First-principles data

cubic In1 Ti3 [Pm-3m] was studied in HSE06, where its mean density of states in a window of roughly ±0.2 eV centred on E_F equals 0.720 states/eV per atom. Within r2SCAN, an orthorhombic B4 Mn2 Ta1(010) slab [Immm] (6.2 Å slab) is found to have a mean density of states in a window of roughly ±0.2 eV centred on E_F of 0.392 states/eV per atom, a spin polarisation near the Fermi level of 4.40 % and a largest atomic spin magnetic moment of 3.089 μB.